AlGa2N3 (P3m1) by PET-OMat-S (machine-learned potential) => unit-cell volume 68.27 Å³, number of atoms in the cell 6
Ga2B2N3Sb (R3m) by r2SCAN+rVV10 => unit-cell volume (hexagonal axes, 24 atoms) 277.4 Å³, volume per atom 11.56 Å³
Ti5V2 (I4/mmm) by r2SCAN => cell volume (14 atoms) 227.3 Å³
InO3Sc (R-3) by PBEsol => volume of the conventional unit cell (hexagonal axes, 30 atoms) 362.4 Å³, volume per atom 12.08 Å³
Sc2InAl2N5 (R3m) by SOGGA => conventional cell volume (hexagonal axes) 308.3 Å³, number of formula units Z 3
NbAg4 (I4/m) by PBEsol => volume of the conventional unit cell 167.4 Å³, number of atoms in the cell 10
AgBaNaS4Sn (I-4) by HSE06 => unit cell volume 414.8 Å³, number of formula units Z 2
SrCa3Pt (Pm-3m) by r2SCAN => unit cell volume 186.8 Å³, number of atoms in the cell 5
Cl2FOP (P21/c) by r2SCAN+D4 => unit cell volume 424.4 Å³, number of formula units Z 4
RbTlF4 (P4/mbm) by PBE => unit-cell volume (12 atoms) 244.3 Å³
Cd2HgMg3Se6 (P3m1) by PET-OMat-S (machine-learned potential) => cell volume V 342.7 Å³, number of atoms in the cell 12
barium hexafluorostannate (BaSnF6) (R-3) by PBE => conventional cell volume (hexagonal axes) 562.1 Å³, number of atoms in the cell 24
BaGa3Sr2 (P-1) by PBEsol => volume of the unit cell (12 atoms) 411.9 Å³
HfPdZnZr (P4mm) by PBEsol => conventional cell volume 71.02 Å³, number of formula units Z 1, volume per atom 17.75 Å³
LiNa3Nb4O12 (C2) by r2SCAN+D3(BJ)-ATM => unit-cell volume 533.0 Å³, number of formula units Z 2
BiBr2F (Immm) by r2SCAN+D4 => unit cell volume 240.9 Å³, number of atoms in the cell 8